Computed values

Q: What does DFT-PBEsol give for breithauptite (SbNi) [P63/mmc]?
A: The conventional cell volume is 67.34 Å³ and the number of atoms in the cell is 4.

Task: estimate the DFT (LDA) result for Ti2PdSi2 [Immm].
Answer: volume of the unit cell (Z = 2) 144.0 Å³